First-principles data

Si2C (space group I-4m2) by rSCAN -> volume of the conventional unit cell 156.5 Å³, number of formula units Z 4
SrAuLiSi2 (space group I-4m2) by DFT-r2SCAN -> volume of the conventional unit cell (Z = 2) 194.3 Å³
TiZrGe (space group P4/nmm) by HSE12s+SOC -> volume of the conventional unit cell 110.0 Å³, number of atoms in the cell 6, volume per atom 18.33 Å³
Ga$_4$NPAs$_2$ (space group R3m) by GFN1-xTB (tight binding) -> volume of the conventional unit cell (hexagonal axes) 499.9 Å³, number of formula units Z 3
GeHfO3 (space group P4mm) by optB88-vdW -> volume of the conventional unit cell (5 atoms) 69.84 Å³
CsAcSeTe (space group R3m) by r2SCAN+D3(BJ)-ATM -> volume of the conventional unit cell (hexagonal axes, 12 atoms) 504.2 Å³
Sr$_3$Nb$_2$O$_7$ (space group I4/mmm) by DFT-r2SCAN -> volume of the conventional unit cell (Z = 2) 335.8 Å³, volume per atom 13.99 Å³
Y8Ge5Sb (space group I-4) by DFT-r2SCAN -> volume of the conventional unit cell (Z = 2) 707.6 Å³
YInGaAlN$_4$ (space group Cm) by PET-OMAD-S (machine-learned potential) -> volume of the conventional unit cell 219.6 Å³, number of atoms in the cell 16
BNbO$_4$ (space group I4$_1$/amd) by DFT (LDA) -> volume of the conventional unit cell 207.5 Å³, number of formula units Z 4, volume per atom 8.646 Å³
Ag$_5$FeGe$_2$O$_8$ (space group C2) by PBE+U -> volume of the conventional unit cell 486.7 Å³, number of atoms in the cell 32
La$_6$InN$_3$ (space group Amm2) by DFT-PBE -> volume of the conventional unit cell 991.2 Å³, number of formula units Z 4, volume per atom 24.78 Å³
K2CoSi2O6 (space group C2221) by PBE+U -> volume of the conventional unit cell (Z = 4) 661.8 Å³, volume per atom 15.04 Å³
Mg$_{14}$MnSb (space group P$\bar{6}$m2) by DFT-r2SCAN -> volume of the conventional unit cell 352.2 Å³, number of formula units Z 1
Rb2AgCuTe2 (space group P-6m2) by PET-MAD-S 1.6 (machine-learned potential) -> volume of the conventional unit cell 197.0 Å³, number of atoms in the cell 6, volume per atom 32.83 Å³
ScAuGe (space group P6$_3$mc) by DFT-PBE -> volume of the conventional unit cell (6 atoms) 114.2 Å³